diamond cubic Si (Fd-3m)
functional: DFT-r2SCAN
formation energy: 0.0 eV per atom